orthorhombic Ni₅Au₃ [Cmmm, No. 65] by hybrid DFT (HSE06) (remark: doubtful: the cell isn't fully relaxed; another spin order may be lower) → total magnetic moment 4.98 μB/formula unit
tetragonal Sm₃Mg₂Al [P4/mmm, No. 123] by DFT (r2SCAN) (remark: 4f moments left out; the magnetic order is undecided) → total magnetic moment 0.00 μB/formula unit
tetragonal Sm₂ZnSi [P4/mmm, No. 123] by hybrid DFT (HSE06) (remark: another spin order may be lower) → total magnetic moment 12.25 μB/formula unit
hexagonal CoPd [P6̄m2, No. 187] by DFT (PBE) → total magnetic moment 2.25 μB/formula unit
orthorhombic Y₂Co₄SiGeAs₂ [Amm2, No. 38] by optB86b-vdW (remark: another spin order may be lower) → total magnetic moment 2.37 μB/formula unit
rhombohedral CaY₃H₆ [R3̄m, No. 166] by DFT (r2SCAN) → total magnetic moment 0.00 μB/formula unit
trigonal Mg₂GeSeBrCl₃ [P3̄m1, No. 164] by DFT (r2SCAN) → total magnetic moment 0.00 μB/formula unit
rhombohedral Ni₃TeO₆ [R3, No. 146] by DFT (r2SCAN) (remark: the magnetic order is undecided) → total magnetic moment 0.00 μB/formula unit